Computed values

According to optB88-vdW, orthorhombic K2SO4 has an elastic stiffness coefficient c33 of 65.1 GPa, an elastic stiffness coefficient c44 of 14.3 GPa and an elastic stiffness coefficient c66 of 21.6 GPa.
According to PBEsol, C2 Ga1 Ge1 Nb4 (space group P-6m2) has an elastic stiffness coefficient c33 of 275.1 GPa, an elastic stiffness coefficient c44 of 158.8 GPa, a ν (Hill average) of 0.275, a longitudinal sound velocity v_l (polycrystalline) of 6.528 km s⁻¹, a transverse acoustic velocity v_T in polycrystalline form of 3.636 km s⁻¹ and an elastic-constant Debye temperature T_D of 498.7 K.
At the PBEsol level, Ag4 H5 Li1 (space group I4/m) shows an elastic stiffness coefficient c33 of 97.15 GPa, an elastic stiffness coefficient c44 of 35.94 GPa, a ν (Hill average) of 0.371, a longitudinal sound velocity v_l (polycrystalline) of 3.619 km s⁻¹, a transverse acoustic velocity v_T in polycrystalline form of 1.637 km s⁻¹ and an elastic-constant Debye temperature T_D of 252.5 K.
At the revPBE+D3 level, LiCaAlF6 (space group P-31c) shows an elastic stiffness coefficient c33 of 101 GPa, an elastic stiffness coefficient c44 of 48.0 GPa and an elastic stiffness coefficient c66 of 36.7 GPa.